First-principles data

According to DFT-r2SCAN, a dilute Si solute in NbS (P-6m2) (remark: it replaces S) has an E_sol at the solubility limit of 0.30 eV and a volume change of 2.0 Å³ per solute atom.
At the DFT-r2SCAN level, a dilute Ga solute in tetragonal Fe2B (I4/mcm) (remark: it replaces Fe) shows an E_sol at the solubility limit of 0.87 eV and a volume change of 1.9 Å³ per solute atom.
According to DFT-r2SCAN, a single gold impurity atom in AlCTi₂ MAX phase (remark: it replaces Al) has an E_sol at the solubility limit of 0.36 eV and a volume change of -0.8 Å³ per solute atom.
According to DFT-r2SCAN, a single copper impurity atom in N₂TaTi (P4/mmm, no. 123) (remark: it replaces Ta) has an E_sol at the solubility limit of 0.32 eV and a volume change of -1.3 Å³ per solute atom.
According to DFT-r2SCAN, a single molybdenum impurity atom in Al₂Pd₅Y (I4/mmm, no. 139) (remark: it replaces Y) has an E_sol at the solubility limit of 1.84 eV, a volume change of -8.6 Å³ per solute atom and an impurity magnetic moment of 1.7 μB.
At the r2SCAN+rVV10 level, a single aluminum impurity atom in 3R-niobium(IV) selenide (remark: it replaces Nb) shows an E_sol at the solubility limit of 1.80 eV and a volume change of -0.1 Å³ per solute atom.
According to DFT-r2SCAN, a dilute Mn solute in Hf3Zn3N (Fd-3m) (remark: it replaces Zn) has an E_sol at the solubility limit of -0.05 eV, a volume change of 1.4 Å³ per solute atom and an impurity magnetic moment of 3.4 μB.